crystal; symmetry; functional; remark; result
Cu2HgSnTe2S2; C2; r²SCAN + spin-orbit coupling; The undoped crystal's own electrons and holes change the coefficient by 10 μV/K or more up to 10¹⁹ per cm³ at 300 K, up to 10²⁰ at 600 K and up to 10²⁰ at 900 K, and the second set's often at heavier doping and lower temperature too. Those values, of which some even have their sign reversed, hang on the gap, and on giving electrons and holes the same relaxation time. r2SCAN usually makes a gap too narrow. HSE06 gives these bands a gap of 0.51 eV; "largest principal value of the undoped σ/τ tensor at 300 K 0.44 ×10¹⁸ per Ω m s; largest principal value of the undoped σ/τ tensor at 600 K 1.7 ×10¹⁸ per Ω m s; largest principal value of the undoped σ/τ tensor at 900 K 4.2 ×10¹⁸ per Ω m s; undoped electrical conductivity normalised by relaxation time τ (second principal axis, 300 K) 0.42 ×10¹⁸ per Ω m s; undoped electrical conductivity normalised by relaxation time τ (second principal axis, 600 K) 1.6 ×10¹⁸ per Ω m s; undoped electrical conductivity normalised by relaxation time τ (second principal axis, 900 K) 4.1 ×10¹⁸ per Ω m s"
monoclinic Ti₂La₅O₁₂; C2/m, no. 12; r2SCAN; -; "electric field gradient (EFG) Vzz at titanium nuclei -4.54 ×10²¹ V/m²; ηQ(Ti) 0.82; magnitude of the Ti quadrupole coupling constant 27.1 MHz; highest Ti NQR frequency 5.39 MHz"